{"compound": "Mg-Ir-Zn-Ga compound MgIr4ZnGa2", "space_group": "P4/mmm, No. 123", "method": "r2SCAN meta-GGA", "450 nm reflectance [%]": 45, "550 nm reflectance [%]": 44, "633 nm reflectance [%]": 42, "650 nm reflectance [%]": 42}